Calculated properties

Q: What does r²SCAN give for YTi₂Nb (#123)?
A: The D(EF) is 1.18 per eV per atom.

Q: What does r²SCAN give for Zr5Te (C2/m)?
A: The D(EF) is 0.93 per eV per atom.

Task: estimate the r²SCAN result for NaBiWMoO₈ (#82).
Answer: average atomic basin volume of sodium from Bader analysis 8.2 Å³, average atomic basin volume of bismuth from Bader analysis 16.4 Å³, average atomic basin volume of tungsten from Bader analysis 10.1 Å³, average atomic basin volume of molybdenum from Bader analysis 9.7 Å³ and average atomic basin volume of oxygen from Bader analysis 14.3 Å³

Task: estimate the HSE06 + spin-orbit coupling result for holes in the valence band of LaScGeO₅ (#15).
Answer: Seebeck coefficient at 300 K and a carrier concentration of 1e+18 cm⁻³ 651 μV K⁻¹, Seebeck coefficient at 300 K and a carrier concentration of 1e+19 cm⁻³ 455 μV K⁻¹, Seebeck coefficient at 300 K and a carrier concentration of 1e+20 cm⁻³ 273 μV K⁻¹ and Seebeck coefficient at 300 K and a carrier concentration of 1e+21 cm⁻³ 154 μV K⁻¹

Task: estimate the HSE06 result for double perovskite Ca₂ScNbO₆.
Answer: calculated Eg^dir 4.91 eV and calculated E_gap with SO coupling 4.89 eV

Q: What does r2SCAN+rVV10 give for RbLaZnSe₃ (#63)?
A: The hull distance is 15 meV atom⁻¹, the cohesive energy is 4.13 eV/atom and the ρ is 4.80 g/cm^3.

Q: What does r²SCAN give for Ca₃Au₂Sn₃ (#63)?
A: The ε2^inter(3 eV) is 12 and the ε2^inter(5 eV) is 5.3.

Task: estimate the r²SCAN result for a (111̄) slab of NiPtGe₂ (#11) (non-spin-polarized).
Answer: WF 4.80 eV